Calculated properties

Formula	Symmetry	System	Functional	Remark	Result
MgHf4Co5	P4/mmm	-	r2SCAN meta-GGA	-	reflectivity R(λ = 589 nm) 45.16 %
Hf3In2	R-3m	at 2 GPa	r2SCAN meta-GGA	-	reflectivity R(λ = 589 nm) 50.62 %; real part of the complex refractive index at 589 nm 3.491; 589 nm extinction coefficient 2.847; real part of the complex refractive index at 193 nm 1.434; 193 nm extinction coefficient 2.301
SnTiSe4	P-42c	on the lattice of SnGeSe4	vdW-DF2	-	reflectivity R(λ = 589 nm) 36.96 %; real part of the complex refractive index at 589 nm 3.641; 589 nm extinction coefficient 1.251; real part of the complex refractive index at 193 nm 1.430; 193 nm extinction coefficient 1.434
YAuZn4	F-43m	-	DFT (PBEsol)	-	reflectivity R(λ = 589 nm) 67.26 %; real part of the complex refractive index at 589 nm 2.621; 589 nm extinction coefficient 4.348; real part of the complex refractive index at 193 nm 0.938; 193 nm extinction coefficient 2.115
Sn5Se4Te	I4/mmm	-	r2SCAN meta-GGA	-	reflectivity R(λ = 589 nm) 61.75 %; real part of the complex refractive index at 589 nm 4.858; 589 nm extinction coefficient 4.060; real part of the complex refractive index at 193 nm 0.987; 193 nm extinction coefficient 1.492
CaRhP	P42/mmc	-	DFT (PBEsol)	doubtful	reflectivity R(λ = 589 nm) 53.20 %; real part of the complex refractive index at 589 nm 1.384; 589 nm extinction coefficient 2.479
Zr2TiSe3Te3	P3m1	-	DFT-LDA	-	reflectivity R(λ = 589 nm) 42.38 %; real part of the complex refractive index at 589 nm 2.631; 589 nm extinction coefficient 2.254; real part of the complex refractive index at 193 nm 1.718; 193 nm extinction coefficient 1.718